{"formula": "NaCmSe2", "sg": "R-3m", "xc": "r2SCAN+rVV10 shifted to the HSE06 gap", "ordinary-ray index of refraction at a wavelength of 589 nm": 2.74, "refractive index along the c axis at 589 nm": 2.49}
{"formula": "C10H18O2", "sg": "No. 4", "xc": "r2SCAN+rVV10 shifted to the HSE06 gap", "refractive index along the c axis at 589 nm": 1.58, "RI at 589 nm (along b)": 1.61, "refractive index at 589 nm for light polarized along a": 1.63}
{"formula": "ErBe3P3", "sg": "R-3", "xc": "r2SCAN shifted to the HSE06 gap", "ordinary-ray index of refraction at a wavelength of 589 nm": 3.76, "refractive index along the c axis at 589 nm": 4.43}
{"formula": "HgPb2Cl4", "sg": "No. 12", "xc": "r2SCAN+rVV10 shifted to the HSE06 gap", "RI at 589 nm (along b)": 2.14, "589 nm refractive index for polarization 11° off the c-axis": 2.16, "refractive index for 589 nm light polarised at an angle of 35° to the a-axis": 2.59}